HfVGa [P4/nmm], (100) surface plane, 7.4 Å slab; DFT-HSE06 (remark: doubtful: it includes the strain energy of another functional's geometry); γ_surf: 2.4 J/m²
ScNb₂Ru₃ [P4/mmm], constrained to the YNb₂Ru₃ lattice; DFT-HSE06; D(E) averaged from about 0.2 eV below to about 0.2 eV above EF: 0.633 states/eV per atom
Na2W2O7 [Cmce]; HSE06+D3 (remark: D3 may have made this false); high-frequency dielectric constant: 3.00
Ti₃Tc₂Ga [P4/mmm]; DFT-r2SCAN; magnetic moment per atom: 0.0 Bohr magnetons per atom
CrGe₄ [Im-3m]; HISS; lowest zone-center optical phonon frequency (negative if imaginary): -83.94 cm-1
CaRhSbO₆ [P-31c]; DFT-HSE06; calculated VBM–CBM gap: 1.0 eV
CaPdSi3 [I4mm]; DFT-r2SCAN; ⟨V_Bader⟩(Ca): 13.3 Å^3; ⟨V_Bader⟩(Pd): 22.2 Å^3; ⟨V_Bader⟩(Si): 17.5 Å^3
cubic BaNbO₃(100) deposited on monoclinic MoTe₂(001); r²SCAN+rVV10; ideal work of separation (W_sep): 1.08 J/m²; shortest interatomic distance across the interface: 3.28 angstrom; work function difference (film minus the substrate): -2.59 eV
NiAl(110)/NiGe(111) interface; r²SCAN+rVV10; separation work: 2.55 J/m²; work of adhesion Wad (at most 2γ_metal): 2.55 J/m²; contact angle: 74 °; metal–substrate distance: 1.99 angstrom
MnAl₂I₂Cl₆ [C2/m]; r²SCAN+U+rVV10 shifted to the HSE06 gap; static refractive index n(0): 1.75; high-frequency dielectric constant: 3.05; index of refraction n for 589 nm light: 1.78; birefringence in the long-wavelength limit: 0.124; Δn(589 nm): 0.139; Abbe value: 34
TiPoO₄ [Pnna]; r²SCANh; static dielectric constant ε0: 52
Ir₀.₅Co₀.₅Al [Pm-3m], disordered solid solution; DFT-r2SCAN; average first-neighbour Co–Al interatomic distance: 2.51 angstrom; average first-neighbour Ir–Al interatomic distance: 2.56 angstrom
Na₄Sn₄(C₂O₄)₃F₆ [P-1]; DFT-r2SCAN; K0: 22 GPa
ordered In₀.₂₅Al₀.₇₅P [Amm2]; PET-OMat-S (machine-learned potential); average lattice thermal conductivity at room temperature: 30.99 W/(m K); average κL at room temperature (isotopically pure): 31.05 W/(m K)
NiSO3·5H2O [P1]; r²SCAN+rVV10; elastic shear modulus: 20 GPa; modulus of elasticity in tension: 51 GPa
cubic CeO₂; HSE06+BSE (remark: doubtful); binding energy of the lowest zero-momentum exciton: 0.427 eV; lowest bright exciton energy: 3.231 eV; index of refraction at 589 nm (excitons included): 2.730 [measured: refractive index = 2.1 (infrared)]